DFT results

Q: What does DFT-r2SCAN give for monoclinic Nb2 Pd6 Rh1 (space group C2/m)?
A: The ρλ along the worst axis is 21.7 ×10⁻¹⁶ Ω m².

Q: What does r²SCAN+U give for the (10-10) surface of FePtSbO6 (space group P-31c) (ending in PtO2 (out of PtSbO4) over SbO2 (out of PtSbO4) and Fe2O4)?
A: The onset of empty surface states below the bulk CB edge is 1.05 eV and the average surface stress (f_xx + f_yy)/2 (positive in tension) is -1.0 N/m.

Q: What does DFT-PBEsol give for AcZn2PN4 (space group I-42m) (+1.5% biaxial strain in the (100) plane)?
A: The volume per atom is 12.5 A^3/atom.

Q: What does DFT-r2SCAN give for orthorhombic ordered Hf0.5Zr0.5Sn2 (space group Amm2)?
A: The magnitude of the Zr quadrupole coupling constant is 1.64 MHz and the highest nuclear quadrupole resonance frequency of zirconium is 0.442 MHz.

Task: estimate the r²SCAN+SOC result for Sc2IrCu (space group Fm-3m).
Answer: formation enthalpy -0.75 eV atom⁻¹

Q: What does DFT-r2SCAN give for Ca3Pd4In2 (space group C2/m)?
A: The Im ε_inter at ħω = 3 eV is 5.9 and the Im ε_inter at ħω = 5 eV is 4.6.

Task: estimate the DFT-r2SCAN result for rhombohedral C4 Mo3 Nb1 Ti4 (space group R3m).
Answer: average DOS within approximately ±0.4 eV of the Fermi level 0.753 states/eV per atom

Q: What does mBEEF give for hexagonal Ca2 I1 N1 (space group P63/mmc)?
A: The volume per atom is 23.4 A^3/atom.

Task: estimate the r²SCAN+rVV10 result for Bi4TeS5 (space group P21/m).
Answer: formation enthalpy -0.40 eV atom⁻¹

Task: estimate the DFT-r2SCAN result for tetragonal Ag2 Ca2 Y1 (space group P4/mbm).
Answer: elastic tensor component C11 68.2 GPa, elastic tensor component C12 30.1 GPa, elastic tensor component C13 34.8 GPa, elastic tensor component C33 51.6 GPa, elastic tensor component C44 25.6 GPa and elastic tensor component C66 18.9 GPa

Q: What does r²SCAN+SOC give for a neutral As-on-Pt antisite in YPtAs (space group P63/mmc) (36-atom cell)?
A: The average DOS within approximately ±0.4 eV of the Fermi level is 0.295 states/eV per atom.

Q: What does DFT-r2SCAN give for rhombohedral Hf2 N2 Ti1 (space group R3m)?
A: The average DOS within approximately ±0.2 eV of the Fermi level is 0.664 states/eV per atom, the Drude plasma energy ħω_p averaged over directions is 2.831 eV, the basal-plane Drude plasma energy ħω_p is 2.729 eV, the bare c-axis plasma frequency ω_p,c is 3.024 eV, the (ρλ)_avg over directions is 16.90 10⁻¹⁶ Ω m² and the ab-plane ρ × λ is 17.63 10⁻¹⁶ Ω m².

Q: What does r²SCAN+U give for triclinic Cu2 O7 Ta2 (space group P-1)?
A: The bulk modulus B is 84 GPa.

Q: What does PBEsol+DMFT give for Cs2NiRhS4 (space group P2/c) (-1% uniaxial strain along [010])?
A: The long-time d-shell moment in the paramagnet (maximum over sites) is 0.665 μB, the max. instantaneous d moment is 1.216 μB and the effective mass enhancement is 1.913.

Task: estimate the dielectric-dependent PBE0 result for a film of a-Zn0.8Mg0.2O on GaN (remark: a learned potential made the glass).
Answer: theoretical electronic band gap of the insulating layer 3.300 eV

Task: estimate the DFT-HSE06 result for monoclinic Mn1 Na2 Ni1 O4 (space group P2/m).
Answer: maximum magnitude of the atomic-sphere moment μ(Mn) 2.70 μB and maximum magnitude of the atomic-sphere moment μ(Ni) 1.68 μB

Q: What does r²SCAN+rVV10 give for monoclinic Se5 Sr6 Te1 (space group C2/m)?
A: The root mean square displacement (RMSD) of Sr along the crystallographic a axis at 298 K is 0.100 Å, the root-mean-square displacement of strontium atoms along b at 298 K is 0.100 Å, the 298 K rms displacement ⟨u_c²⟩^(1/2) of strontium atoms is 0.100 Å, the root mean square displacement (RMSD) of Te along the crystallographic a axis at 298 K is 0.096 Å, the root-mean-square displacement of tellurium atoms along b at 298 K is 0.096 Å and the 298 K rms displacement ⟨u_c²⟩^(1/2) of tellurium atoms is 0.096 Å.

Task: estimate the r²SCAN+rVV10 result for CsRb2AgS2 (space group Pnnm).
Answer: 3p orbital population per S atom (occupied states) 5.3 and mean energy of the filled sulfur 3p states measured from the valence band edge -0.86 eV

Q: What does DFT-r2SCAN give for tetragonal Al4 La2 Pd3 Si1 (space group P-4m2)?
A: The mean atoms-in-molecules (AIM) charge on La is 1.53 e, the mean atoms-in-molecules (AIM) charge on Pd is -2.36 e, the mean atoms-in-molecules (AIM) charge on Al is 1.40 e and the mean atoms-in-molecules (AIM) charge on Si is -1.58 e.

Q: What does PET-MAD, harmonic, on a structure that the potential relaxed and DFT didn't give for Y5C3P (space group Pbam)?
A: The lowest Γ-point optical phonon frequency from a machine-learned potential (negative if imaginary) is 56 cm-1, the ML-potential frequency of the top Gamma-point phonon excluding the LO shift is 544 cm-1, the minimum phonon frequency over cell-doubling q-points with a machine-learned interatomic potential (negative values denote imaginary frequencies) is 33 cm-1, the MLIP minimum phonon frequency ω_min (negative if imaginary, otherwise 0) is 0 cm-1, the highest phonon wavenumber calculated with a machine-learning force field is 544 cm-1 and the average phonon frequency from a machine-learning interatomic potential is 236 cm-1.

Q: What does r²SCAN+rVV10 give for monoclinic C2H12ClNNa2O8P2 (space group P21/m)?
A: The E above hull is 76 meV atom⁻¹, the cohesive energy per atom is 4.16 eV atom⁻¹ and the ρ is 1.93 g/cm3.

Task: estimate the DFT-r2SCAN result for the V 2p photoelectron line of tetragonal pentavanadium trisilicide (reference: vanadium, in space group 229).
Answer: binding energy relative to the Fermi level 512.49 eV, core-level ΔE_b 0.39 eV, initial-state core-level shift 0.35 eV and final-state contribution to the core-level shift 0.04 eV

Q: What does DFT-PBEsol give for monoclinic Co3 O6 Rb1 (space group C2/m)?
A: The volume per atom is 13.3 A^3/atom.

Q: What does r²SCAN+U give for triclinic Ca2 Co1 Fe1 O6 (space group P-1)?
A: The ρλ along the worst axis is 451 ×10⁻¹⁶ Ω m² and the spin polarisation of the current is 100 %.